First-principles data

crystal  symmetry  case  measured  theory  remark  result
TaMo3  Fm-3m  -  -  DFT (LDA)  -  DOS within ~0.4 eV of EF 0.496 states/eV per atom; alloy formation energy referenced to the Im-3m phases of molybdenum and tantalum -118.6 meV atom⁻¹
tetragonal Al2RhRu  P4/mmm  Mn dopant on a Ru site (Mn_Ru), x_Mn = 25%  -  r²SCAN+rVV10  -  DOS within ~0.4 eV of EF 0.248 states/eV per atom; spin polarisation in the vicinity of the Fermi level -18.39 %; net spin magnetization integrated over the cell 3.303 μ_B; maximum spin magnetic moment on a single atom 3.208 μ_B
D022 TaAl3  I4/mmm  -  -  WC  -  DOS within ~0.4 eV of EF 0.186 states/eV per atom
monoclinic Sn2Ti2S5Se3  Pm  -1.6% axial strain in the [100] direction  -  DFT (LDA)  -  DOS within ~0.4 eV of EF 0.299 states/eV per atom
monoclinic ReWS2Te2  Pm  -  -  DFT-PBE  -  DOS within ~0.4 eV of EF 0.437 states/eV per atom; maximum spin magnetic moment on a single atom 0.002 μ_B
Ba  Fm-3m  -  -  DFT-r2SCAN  -  DOS within ~0.4 eV of EF 1.661 states/eV per atom
orthorhombic WTa  Cmmm  Fe dopant on a W site (Fe_W), x_Fe = 25%  -  DFT-PBEsol  -  DOS within ~0.4 eV of EF 0.695 states/eV per atom; spin polarisation in the vicinity of the Fermi level 14.90 %; net spin magnetization integrated over the cell 0.672 μ_B; maximum spin magnetic moment on a single atom 1.060 μ_B
trigonal Pd6Si2Ge  P3  neutral Pd vacancy (V_Pd) (4-fold site), periodic cell with 27 atoms  -  DFT-r2SCAN  -  DOS within ~0.4 eV of EF 0.220 states/eV per atom
trigonal TiZr2N3  P-3m1  neutral Zr vacancy (V_Zr), periodic cell with 24 atoms  -  BLYP  -  DOS within ~0.4 eV of EF 0.337 states/eV per atom
tetragonal AlRu2Si  P4/mmm  SL with (m, n) = (2, 2)  -  DFT-r2SCAN  doubtful  DOS within ~0.4 eV of EF 0.387 states/eV per atom
Ag5CuSn2  Pm  Sb substituting for Sn (site 2 of 2), 1 in 8  -  DFT-r2SCAN  -  DOS within ~0.4 eV of EF 0.257 states/eV per atom
Y2AlSi2  Immm  -  -  PW91  -  DOS within ~0.4 eV of EF 0.438 states/eV per atom
rhombohedral AgY  R-3m  -  -  DFT (LDA)  -  DOS within ~0.4 eV of EF 0.798 states/eV per atom
SnSi5  I-4m2  -  -  DFT-PBEsol  -  DOS within ~0.4 eV of EF 0.313 states/eV per atom; highest zone-center phonon frequency of the computed cell 394.0 1/cm; alloy formation energy referenced to the I41/amd phases of tin and silicon 110.4 meV atom⁻¹
cubic VTa  Pm-3m  -  -  DFT-PBE  -  DOS within ~0.4 eV of EF 1.533 states/eV per atom
orthorhombic Ti4Si2PbGe  Pmmm  SL with (m, n) = (2, 2)  -  DFT (LDA)  doubtful: the cells may differ in a second way, such as a distortion that only some of them made, so their differences needn't come from the stated change  DOS within ~0.4 eV of EF 0.698 states/eV per atom
CaCdAsH  P4/mmm  2 + 2 superlattice  -  DFT-PBEsol  doubtful  DOS within ~0.4 eV of EF 0.177 states/eV per atom
TiNbC2  P4/nmm  2 + 2 superlattice  -  WC  -  DOS within ~0.4 eV of EF 0.298 states/eV per atom
trigonal PtTiSe2Te2  P3m1  -  -  PBE+D3(BJ)  -  DOS within ~0.4 eV of EF 0.411 states/eV per atom
Ta2Mo2SSe7  P3m1  neutral Mo vacancy (site 1 of 2), 36-atom cell  -  r²SCAN+D3(BJ)  -  DOS within ~0.4 eV of EF 0.584 states/eV per atom
beta-cobalt aluminide  -  -  -  DFT (LDA)  -  DOS within ~0.4 eV of EF 0.413 states/eV per atom; directionally averaged bare plasma frequency 4.185 eV; bulk resistivity × MFP, directional mean 16.26 10⁻¹⁶ Ω m²
hexagonal ordered Ta0.5Nb0.5C  P-6m2  neutral Nb vacancy (V_Nb), periodic cell with 32 atoms  -  DFT-PBEsol  doubtful  DOS within ~0.4 eV of EF 0.349 states/eV per atom
rhombohedral Nb3HfO8  R-3m  neutral Nb vacancy (V_Nb) (site 2 of 2), periodic cell with 36 atoms  -  DFT-r2SCAN  doubtful: the average over energy may be far from the value at the Fermi level itself, and can even change the other way  DOS within ~0.4 eV of EF 0.432 states/eV per atom
monoclinic GaAlNSb  Pc  +1% axial strain in the [001] direction  -  DFT-PBE  -  DOS within ~0.4 eV of EF 0.108 states/eV per atom; strain energy 0.769 meV atom⁻¹; axial stress under uniaxial loading (tensile positive) 1.424 GPa
cubic Rh3Sc  Pm-3m  -  -  WC  -  DOS within ~0.4 eV of EF 0.914 states/eV per atom
HfZrSe2Te2  P3m1  As substituting for Se (next to 3 Hf), 1 in 8  -  PBE+D3(BJ)  -  DOS within ~0.4 eV of EF 0.258 states/eV per atom
trigonal W2Nb2SSe7  P3m1  -  -  DFT-r2SCAN  -  DOS within ~0.4 eV of EF 0.366 states/eV per atom
rhombohedral ordered Hf0.2Ti0.8N  R-3m  -  -  DFT-r2SCAN  -  DOS within ~0.4 eV of EF 0.386 states/eV per atom
tetragonal Ti2EuBaO6  P4/mmm  N dopant on an O site (N_O) (site 1 of 2), x_N = 16.7%  -  DFT-r2SCAN  -  DOS within ~0.4 eV of EF 0.251 states/eV per atom; spin polarisation in the vicinity of the Fermi level 83.34 %; net spin magnetization integrated over the cell 6 μ_B; maximum spin magnetic moment on a single atom 6.052 μ_B
trigonal In2Al4As4BiP  P3m1  SL with (m, n) = (1, 1)  -  BLYP  -  DOS within ~0.4 eV of EF 0.156 states/eV per atom
pyrite-type osmium disulfide  Pa-3  -  -  DFT-PBEsol  doubtful  DOS within ~0.4 eV of EF 0.060 states/eV per atom
tungsten  -  -  shear modulus 161 GPa (bcc), Young's modulus 415 GPa (polycrystal, annealed, 99.5 wt% W), C11 501 GPa (bcc, single crystal, 298 K), C12 203 GPa (cubic, single crystal, 298 K), C44 160.7 GPa (single crystal, 300 K, adiabatic)  DFT-PBEsol  -  DOS within ~0.4 eV of EF 0.493 states/eV per atom; Hill shear modulus 156.9 GPa; Young's modulus (Voigt–Reuss–Hill average) 405.6 GPa; c11 547.6 GPa; c12 215.7 GPa; c44 151.1 GPa